DFT results

Calculations on Ca3SiN (No. 221) with r²SCAN yield a density of states at the Fermi level of 0.58 per eV per atom.